compound & symmetry & method & cell volume V (6 atoms) [Å³] \\
\hline
Ni$_2$GaAl$_2$Ge & P$\bar{4}$m2 & r²SCAN & 88.14 \\